DFT results

DD-RSH-CAM gives hydrogen at an interstitial site (H<sub>i</sub>) in cristobalite-type boron arsenate (I-4) a transition level above valence band (+1/-1) of 6.26 eV and a transition level below conduction band (+1/-1) of 3.28 eV.